{"formula": "La6Pt3Ru", "sg": "P2_1/c, monoclinic", "xc": "DFT (r2SCAN)", "hull distance [meV atom⁻¹]": 37, "energy of cohesion [eV atom⁻¹]": 5.54, "total density of states (TDOS) at E_F [per eV per atom]": 0.61, "Sommerfeld constant without mass enhancement [mJ/(mol K²)]": 14.4, "crystal density [g/cm3]": 8.49, "SOC-corrected formation energy [eV atom⁻¹]": -0.823}
{"formula": "Sr2AlSi3", "sg": "Imm2", "xc": "DFT (r2SCAN)", "hull distance [meV atom⁻¹]": 30, "energy of cohesion [eV atom⁻¹]": 3.95, "total density of states (TDOS) at E_F [per eV per atom]": 0.36, "Sommerfeld constant without mass enhancement [mJ/(mol K²)]": 5.10, "crystal density [g/cm3]": 3.38}
{"formula": "Fe6Pd12Rh", "sg": "R-3, rhombohedral", "xc": "DFT (r2SCAN)", "hull distance [meV atom⁻¹]": 66, "energy of cohesion [eV atom⁻¹]": 4.45, "total density of states (TDOS) at E_F [per eV per atom]": 0.65, "Sommerfeld constant without mass enhancement [mJ/(mol K²)]": 29.3, "crystal density [g/cm3]": 10.56}
{"formula": "Al2N4W", "sg": "R-3, rhombohedral", "xc": "r2SCAN, quasi-harmonic to first order, at constant pressure, with the electrons' part, if any", "C_P (r²SCAN, T = 300 K) [J/(mol K)]": 112.0}
{"formula": "S2Se3TeV3", "sg": "Cm, monoclinic", "xc": "PBEsol+DMFT", "γ [mJ/(mol K²)]": 45.315}
{"formula": "MgPt6In", "sg": "P4/mmm", "xc": "DFT (r2SCAN)", "hull distance [meV atom⁻¹]": 2, "energy of cohesion [eV atom⁻¹]": 5.30, "total density of states (TDOS) at E_F [per eV per atom]": 0.78, "Sommerfeld constant without mass enhancement [mJ/(mol K²)]": 14.64, "crystal density [g/cm3]": 17.35, "SOC-corrected formation energy [eV atom⁻¹]": -0.496}
{"formula": "CaGa5Si3", "sg": "P2_1/m, monoclinic", "xc": "PET-MAD, harmonic, on a structure that the potential relaxed and DFT didn't", "upper-to-lower edge frequency ratio of the lowest phonon band gap (machine-learning potential, 1 if no gap)": 1, "zero-point vibrational energy (ZPVE) from a machine-learning interatomic potential [meV atom⁻¹]": 37.2, "MLIP vibrational entropy S_vib at 298 K [J/(mol K)]": 296.1}
{"formula": "Au3SiY4", "sg": "Pmm2, orthorhombic", "xc": "DFT (r2SCAN)", "hull distance [meV atom⁻¹]": 32, "energy of cohesion [eV atom⁻¹]": 4.84, "total density of states (TDOS) at E_F [per eV per atom]": 0.56, "Sommerfeld constant without mass enhancement [mJ/(mol K²)]": 10.56, "crystal density [g/cm3]": 8.55, "SOC-corrected formation energy [eV atom⁻¹]": -0.946}